Calculated properties

| crystal | space group | system | method | remark | result |
|---|---|---|---|---|---|
| Pt5Al3 | Pbam | - | r2SCAN meta-GGA | metallic, and in good metals electrons carry most of the heat | Pugh's ductility index (B/G) 3.12; longitudinal wave velocity 4.57 km/s; shear sound velocity 2.17 km/s; Debye velocity 2.44 km/s; Θ_D 298 K; minimum lattice thermal conductivity 0.83 W/(m·K) |
| La4CuGe8 | Pmm2 | - | r2SCAN meta-GGA | - | reflectance at 450 nm 47 %; reflectance at 550 nm 49 %; reflectance at 633 nm 52 %; reflectance at 650 nm 53 % |
| Rb2PtTe2 | Immm | conduction electrons | r2SCAN + SOC | The undoped crystal's own electrons and holes change the coefficient by 10 μV/K or more up to 10¹⁸ per cm³ at 900 K, and the second set's often at heavier doping and lower temperature too. Those values hang on the gap, and on giving electrons and holes the same relaxation time. r2SCAN usually makes a gap too narrow. HSE06 gives these bands a gap of 1.57 eV | thermoelectric power at 900 K and a carrier density of 1e+18 cm⁻³ -597 uV/K; thermoelectric power at 900 K and a carrier density of 1e+19 cm⁻³ -493 uV/K; thermoelectric power at 900 K and a carrier density of 1e+20 cm⁻³ -297 uV/K; thermoelectric power at 900 K and a carrier density of 1e+21 cm⁻³ -108 uV/K |
| Na3BaSr2BiAs2 | Amm2 | - | r2SCAN+rVV10 | - | principal EFG component V_zz at the As site 1.73 ×10²¹ V/m²; arsenic electric field gradient (EFG) asymmetry parameter 0.02; size of the As NMR quadrupolar coupling C_Q 13.0 MHz; highest NQR transition frequency for As 6.50 MHz |
| C28H32N2Si2 | P-1 | - | r2SCAN+rVV10 | - | 11 component of the elastic stiffness tensor in Voigt notation 18.2 GPa; 12 component of the elastic stiffness tensor in Voigt notation 10.5 GPa; 13 component of the elastic stiffness tensor in Voigt notation 8.0 GPa; 22 component of the elastic stiffness tensor in Voigt notation 21.8 GPa; 23 component of the elastic stiffness tensor in Voigt notation 10.4 GPa; 33 component of the elastic stiffness tensor in Voigt notation 13.3 GPa |
| Ca4Pd3Sb8 | P-4m2 | - | r2SCAN+rVV10 | - | density of states at the Fermi level with spin-orbit coupling 0.51 per eV per atom |
| TaMoRhCu5 | Amm2 | 1:1 superlattice | DFT (PBEsol) | - | volume 13.0 Å^3/atom |
| ZnMnInS4 | Imma | - | r2SCAN meta-GGA | metallic, and in good metals electrons carry most of the heat | Pugh's ductility index (B/G) 3.81; longitudinal wave velocity 5.00 km/s; shear sound velocity 2.21 km/s; Debye velocity 2.49 km/s; Θ_D 273 K; minimum lattice thermal conductivity 0.71 W/(m·K) |
| SrLa3Y2Te6 | C2/m | - | r2SCAN+rVV10 | - | plasma frequency 3.74 eV; √⟨v_F²⟩ 5.44 ×10⁵ m/s; interconnect figure of merit ρλ 20.6 ×10⁻¹⁶ Ω m²; minimum plasma energy ħω_p 3.28 eV; maximum plasma frequency 4.00 eV; ρλ product along the best axis 18.4 ×10⁻¹⁶ Ω m² |
| RbKCaH4 | I4mm | - | PBEsol+D3(BJ) | - | effective mass of electrons 0.78 m_0 |
| LuRhIn5 | P4/mmm | - | r2SCAN meta-GGA | - | average partial charge on lutetium by Bader partitioning 1.44 e; average partial charge on rhodium by Bader partitioning -0.98 e; average partial charge on indium by Bader partitioning -0.09 e |
| Sc12Pd6Bi | Im-3 | - | r2SCAN meta-GGA | - | volume-normalised absorption cross-section of a small spherical particle in water over 400–700 nm 20 μm²/μm³; volume-normalised absorption cross-section of a small spherical particle in water over 700–1350 nm 5.3 μm²/μm³ |
| Sc6Si2PSe3 | C2/m | - | r2SCAN meta-GGA | - | CIELAB lightness 69; a* (CIELAB colour) 3; CIELAB b* 5; colour coordinate C* (CIELAB) 6 |
| Ca3Mg2Ag | P4/mmm | - | r2SCAN meta-GGA | metallic, and in good metals electrons carry most of the heat | κ_el at 300 K from the Wiedemann–Franz relation 60 W/(m·K); Pugh's ductility index (B/G) 2.19; longitudinal wave velocity 4.26 km/s; shear sound velocity 2.27 km/s; Debye velocity 2.53 km/s; Θ_D 245 K; minimum lattice thermal conductivity 0.52 W/(m·K) |
| Fe2Ni8Rh | C2/m | - | r2SCAN meta-GGA | - | volume 11.1 Å^3/atom |
| Rb2KInBr4 | P2/m | uniaxially strained by +2% along [001] | DFT (PBEsol) | - | wavenumber of the lowest-lying optical phonon at the Brillouin zone centre (negative if imaginary) 28.89 cm⁻¹; mean electronic dielectric constant ε_∞ 3.186; isotropically averaged refractive index n(λ → ∞) 1.785 |
| Zn5SeTe4 | Imm2 | - | SCAN+rVV10 | - | E_f -0.50 eV/atom |
| W2OF8 | P1 | - | r2SCAN+U+rVV10 | - | principal EFG component V_zz at the O site 5.51 ×10²¹ V/m²; oxygen electric field gradient (EFG) asymmetry parameter 0.65; size of the O NMR quadrupolar coupling C_Q 3.41 MHz; highest NQR transition frequency for O 0.957 MHz |
| C14H9ClF2O2S | P-1 | - | r2SCAN+rVV10 | - | effective mass of electrons 5.60 m_0 |
| Na2FeSnF6 | P1 | - | r2SCAN+U | - | NN Fe–F separation 2.03 angstrom; NN Na–F separation 2.19 angstrom; NN Sn–F separation 2.31 angstrom |
| BaSrFe4O8 | P-31m | - | r2SCAN+U | - | NN Fe–O separation 1.85 angstrom; NN Sr–O separation 2.51 angstrom; NN Ba–O separation 2.99 angstrom |
| TiNi12Ge3 | P4/mmm | - | r2SCAN meta-GGA | - | principal EFG component V_zz at the Ti site 1.04 ×10²¹ V/m²; titanium electric field gradient (EFG) asymmetry parameter 0.00; size of the Ti NMR quadrupolar coupling C_Q 6.24 MHz; highest NQR transition frequency for Ti 1.34 MHz |
| CsTlMn2Cl6 | C2/c | - | r2SCAN+U+rVV10 | - | energy separation to the next valence band of the same spin 0.17 eV |
| P-3m1 MgCl2(0001) on Fm-3m Na2S(111) | - | - | r2SCAN+rVV10 | - | work of interfacial separation 0.167 J/m²; d_min (film–substrate) 2.97 angstrom; interface dipole Δ -0.177 eV |